{"formula": "BaSbAs2", "sg": "C2/m", "xc": "r2SCAN+rVV10", "energy above the ground-state hull [meV per atom]": 0.0, "cohesive energy [eV per atom]": 3.56, "DOS(EF) [per eV per atom]": 0.05, "unenhanced Sommerfeld coefficient γ [mJ/(mol K²)]": 0.52, "density [g/cm^3]": 5.73, "E_form (SOC) [eV per atom]": -0.777}
{"formula": "CuInGa", "sg": "Pmmm", "xc": "DFT (r2SCAN)", "energy above the ground-state hull [meV per atom]": 64, "cohesive energy [eV per atom]": 3.07, "DOS(EF) [per eV per atom]": 0.27, "unenhanced Sommerfeld coefficient γ [mJ/(mol K²)]": 1.92, "density [g/cm^3]": 7.67}
{"formula": "Co1 Fe1 Hf4 P2", "sg": "Pm, #6", "xc": "DFT (r2SCAN)", "energy above the ground-state hull [meV per atom]": 73, "cohesive energy [eV per atom]": 6.05, "DOS(EF) [per eV per atom]": 0.46, "unenhanced Sommerfeld coefficient γ [mJ/(mol K²)]": 8.72, "density [g/cm^3]": 11.38, "E_form (SOC) [eV per atom]": -0.852}
{"formula": "As2 Ga1 Nb5", "sg": "I4/mcm, #140", "xc": "DFT (r2SCAN)", "energy above the ground-state hull [meV per atom]": 0.0, "cohesive energy [eV per atom]": 5.70, "DOS(EF) [per eV per atom]": 0.45, "unenhanced Sommerfeld coefficient γ [mJ/(mol K²)]": 8.48, "density [g/cm^3]": 8.58}